DFT results

crystal & space group & case & theory & result \\
\hline
Co2 Cr1 & Cmcm & - & DFT-r2SCAN & electronic density of states near the Fermi level (within about 0.2 eV) 1.065 states/eV per atom \\
Nb4 Ta3 & I4/mmm & -2.4% (001) biaxial strain & r2SCAN+SOC & electronic density of states near the Fermi level (within about 0.2 eV) 1.379 states/eV per atom; E_strain 15.00 meV atom⁻¹; average in-plane stress (σ_xx + σ_yy)/2 (tensile > 0) -6.196 GPa \\
C1 Hg2 & Fm-3m & - & DFT-PBEsol & electronic density of states near the Fermi level (within about 0.2 eV) 0.326 states/eV per atom; mean carrier speed at the Fermi energy 4.620 10⁵ m/s \\
Co4 Ni3 Pd3 & P3m1 & +1% [11-20] uniaxial strain & BEEF-vdW & electronic density of states near the Fermi level (within about 0.2 eV) 1.157 states/eV per atom; spin polarization near E_F -71.41 %; max. atomic spin moment m_s 1.851 μ_B \\